According to DFT-HSE06, the (011̄) surface plane of MnSeO₄·5H₂O [P1̄] (H (out of OH₂) termination above H, O, OH (out of O₂H), H, O (out of O₂H), O, SeH₂, OH (out of OH₂) and H, from the bulk band edges) has a valence band maximum below the vacuum level of 6.40 eV.

At the DFT-HSE06 level, the (011̄8) surface plane of smithsonite (ZnCO₃) (O termination above ZnCO, from the bulk band edges) shows a valence band maximum below the vacuum level of 8.18 eV.

According to r2SCAN+rVV10, the (001) surface plane of Bi₃O₂S₃ [I4/mmm] has a valence band maximum below the vacuum level of 4.74 eV.

At the DFT-r2SCAN level, the (0001) surface of Ca3(BO3)2 [R-3c] shows a valence band maximum below the vacuum level of 5.45 eV.

According to DFT-r2SCAN, the (112̄0) surface plane of K₆MgO₄ [P6₃mc] (K termination above KO, from the bulk band edges) (remark: The ionisation energy lies outside the usual range, so it may be wrong) has a valence band maximum below the vacuum level of 1.69 eV.

According to r2SCAN+rVV10, the (210) surface plane of Cd₅SeS₄ [I4̄] has a valence band maximum below the vacuum level of 6.16 eV.

At the DFT-HSE06 level, the (10-14) surface of TlSmSe2 [R-3m] (ending in Se over TlSm, from the bulk band edges) (remark: 4f levels left out) shows a valence band maximum below the vacuum level of 4.29 eV.

According to DFT-r2SCAN, the (001) surface plane of Ca₂MgMoO₆ [P2₁/c] (2 O termination above MgMo, from the bulk band edges) has a valence band maximum below the vacuum level of 6.90 eV.

At the DFT-HSE06 level, the (112̄0) surface plane of MgCd₄Se₅ [R3m] (MgCd₄Se₅ termination above MgCd₄Se₅, from the bulk band edges) shows a valence band maximum below the vacuum level of 6.30 eV.

According to DFT-HSE06, the (010) surface plane of Ba₂ZnO₃ [C2/c] (2 Ba termination above 2 O, from the bulk band edges) has a valence band maximum below the vacuum level of 3.48 eV.

According to DFT-PBEsol, a sheet of As5P (remark: doubtful) has a valence band maximum below the vacuum level of 4.05 eV.

At the DFT-HSE06 level, the (001) surface of As2Se2S [C2/m] (ending in As over Se, from the bulk band edges) shows a valence band maximum below the vacuum level of 5.00 eV.

According to DFT-r2SCAN, the (0001) surface plane of LiGe [R3̄m] has a valence band maximum below the vacuum level of 2.67 eV.

According to DFT-r2SCAN, the (100) surface plane of tilasite (CaMg(AsO₄)F) (O termination above O and CaMgAsF, from the bulk band edges) has a valence band maximum below the vacuum level of 7.85 eV.

At the DFT-r2SCAN level, the (105) surface plane of La₂Co₂O₃Te₂ [I4/mmm] shows a valence band maximum below the vacuum level of 3.92 eV.

According to r2SCAN+U+rVV10, the (110) surface plane of ZnMoO₄ [C2/m] has a valence band maximum below the vacuum level of 7.41 eV.